Calculations on orthorhombic Lu$_7$Te in Cmcm, no. 63 with DFT-r2SCAN yield a 5d-projected local density of states at the Fermi level per eV per lutetium atom of 0.99, a 4f-projected local density of states at the Fermi level per eV per lutetium atom of 0.002, a 5s-projected local density of states at the Fermi level per eV per tellurium atom of 0.009 and a 5p-projected local density of states at the Fermi level per eV per tellurium atom of 0.075.
Calculations on tetragonal LaScMnGe$_2$ in I$\bar{4}$m2, no. 119 with DFT-r2SCAN yield a 5d-projected local density of states at the Fermi level per eV per lanthanum atom of 0.18, a 4f-projected local density of states at the Fermi level per eV per lanthanum atom of 0.021, a 3d-projected local density of states at the Fermi level per eV per scandium atom of 0.15, a 3d-projected local density of states at the Fermi level per eV per manganese atom of 0.075, a 4s-projected local density of states at the Fermi level per eV per germanium atom of 0.004 and a 4p-projected local density of states at the Fermi level per eV per germanium atom of 0.057.
With DFT-r2SCAN, we obtain for Hf2TiIn3 in Cmmm a 5d-projected local density of states at the Fermi level per eV per hafnium atom of 0.74, a 3d-projected local density of states at the Fermi level per eV per titanium atom of 0.88, a 5s-projected local density of states at the Fermi level per eV per indium atom of 0.018 and a 5p-projected local density of states at the Fermi level per eV per indium atom of 0.15.
Calculations on TiPd3Cu in Cmcm with DFT-r2SCAN yield a 3d-projected local density of states at the Fermi level per eV per titanium atom of 0.81, a 4d-projected local density of states at the Fermi level per eV per palladium atom of 0.16 and a 3d-projected local density of states at the Fermi level per eV per copper atom of 0.086.